DFT results

We ran r²SCAN+U on CoMnPdF6 [P312] and found that its site magnetic moment (max.) is 4.21 μ_B, its spontaneous magnetization is 0.61 T and its magnetic energy difference ΔE = E_other − E_FM (lowest-energy other order) is -68 meV per magnetic atom. When YScIn2N4 [P4mm] is calculated with PBEsol, the lowest Γ-point phonon frequency excluding acoustic modes (imaginary reported as negative) is 91.35 cm⁻¹. We ran r²SCAN on IrSb2 [P2_1/c] and found that its ratio of the largest to the smallest principal lattice thermal conductivity at room temperature calculated with r2SCAN is 1.3, its lowest directional κ_L at room temperature (r2SCAN) is 15.39 W m-1 K-1, its mean fractional phonon linewidth ⟨Γ/ω⟩ at room temperature from r²SCAN is 0.2 %, its max. principal κ_L (300 K, BTE, r2SCAN) is 20.05 W m-1 K-1, its Λ at κ_cum/κ_L = 0.5 (r2SCAN phonon BTE, 300 K) is 96.3 nm and its mean κ_lat at room temperature with no phonon–isotope scattering (r2SCAN phonon BTE) is 18.51 W m-1 K-1. When a sheet of C [R-3m] (2 layers) is calculated with LDA, the energy of cleavage is 0.15 J m⁻². We ran PET-OMat-S (machine-learned potential) on AgCu2Sn [P-6m2] (remark: without LO-TO splitting) and found that its highest optical phonon frequency at Γ is 229 cm⁻¹. When zinc-blende cadmium sulfide [F-43m] (pressure: 1 GPa) is calculated with PBE0, the computed band gap E_g is 2.92 eV. Measurements on CdS (cubic, F-43m) at ambient pressure find a band gap of 2.48 eV. When LiV4O8 [P1] is calculated with HSE06, the ΔE_f is -2.51 eV per atom. When Ba5NiCuAg3 [Cmc2_1] is calculated with r²SCAN, the average volume per atom is 34.4 Å3/atom.